First-principles data

AlGaSb2 (P-4m2) was studied in DFT (PBE), where its volume of the conventional unit cell equals 121.6 Å³, its number of formula units Z equals 1 and its volume per atom equals 30.40 Å³.

Within PET-OMAD-S (machine-learned potential), AlGa2InP4 (Pm) is found to have a volume of the conventional unit cell (8 atoms) of 171.8 Å³.

Cd6SeSTe4 (C222) was studied in DFT (r2SCAN), where its volume of the conventional unit cell (24 atoms) equals 776.8 Å³.

IrRh5Ta4 (P-1) was studied in DFT (r2SCAN), where its volume of the conventional unit cell (10 atoms) equals 153.1 Å³.

Within hybrid DFT (HSE06), BiAuO2 (P21/m) is found to have a volume of the conventional unit cell (Z = 2) of 142.8 Å³.

In2CuAuTe4 (I-42m) was studied in DFT (LDA), where its volume of the conventional unit cell equals 483.9 Å³, its number of atoms in the cell equals 16 and its volume per atom equals 30.24 Å³.

Within DFT (r2SCAN), PbO (P4/nmm) is found to have a volume of the conventional unit cell of 84.80 Å³ and a number of formula units Z of 2.

Within SevenNet-0 (machine-learned potential), rock-salt GaN (Fm-3m) is found to have a volume of the conventional unit cell (Z = 4) of 78.27 Å³.

Within PET-MAD-S 1.6 (machine-learned potential), LiKSe6At2 (R3) is found to have a volume of the conventional unit cell (hexagonal axes) of 1152 Å³ and a number of formula units Z of 3.

Within DFT (r2SCAN), LuLiCs2Cl6 (Fm-3m) is found to have a volume of the conventional unit cell of 1130 Å³ and a number of atoms in the cell of 40.

Within SevenNet-l3i5 (machine-learned potential), ordered PtGe0.5Si0.5 (Pmn21) is found to have a volume of the conventional unit cell (8 atoms) of 129.7 Å³.

Within SCAN+rVV10, GaPt4Ba (F-43m) is found to have a volume of the conventional unit cell of 445.9 Å³, a number of formula units Z of 4 and a volume per atom of 18.58 Å³.

Cu3Al2GaSe6 (C2) was studied in rVV10, where its volume of the conventional unit cell (Z = 2) equals 529.2 Å³.

IrHf (Cmmm) was studied in DFT (PBEsol), where its volume of the conventional unit cell (8 atoms) equals 136.2 Å³.

Heusler GaVMn2 (Fm-3m) was studied in hybrid DFT (HSE06), where its volume of the conventional unit cell (Z = 4) equals 241.1 Å³.

AuCu6Ga (Amm2) was studied in DFT (PBEsol), where its volume of the conventional unit cell equals 199.8 Å³ and its number of formula units Z equals 2.